Computed values

- Hf2TeSe in Pc, #7: N12-SX energy of mixing from HfSe and HfTe in the I41md structure 70.48 meV/atom